| Compound | Space group | Method | Cell volume V [Å³] | Number of formula units Z |
|---|---|---|---|---|
| TaNbSb2 | Imm2 | DFT (LDA) | 163.0 | 2 |